compound; space group; functional; result
BiPd2Te2; P63/mmc; r²SCAN+rVV10; "states at the Fermi level per eV per atom of its element (Bi 6s) 0.053; states at the Fermi level per eV per atom of its element (Bi 6p) 0.28; states at the Fermi level per eV per atom of its element (Pd 4d) 0.30; states at the Fermi level per eV per atom of its element (Te 5s) 0.026; states at the Fermi level per eV per atom of its element (Te 5p) 0.65"
C7H5BrN2S; P-1; r²SCAN+rVV10 shifted to the HSE06 gap; "refractive index at long wavelengths 1.81; electronic permittivity 3.29; refractive index at 589 nm 1.86; birefringence at long wavelengths 0.317; birefringence at 589 nm 0.352; Abbe number 27"